Simulation summary

At the r²SCAN level, RhCoRu2Ni2 (Cm) shows an E_form of 0.13 eV per atom.
At the r²SCAN level, La2Pd4GaAl3 (P-4m2) shows an E_form of -0.88 eV per atom.
At the r²SCAN level, monoclinic strontium tin oxide (SrSnO3) (C2/m) shows an E_form of -2.36 eV per atom.
At the r²SCAN level, tetragonal TiMn2C (P4/nmm) shows an E_form of -0.47 eV per atom.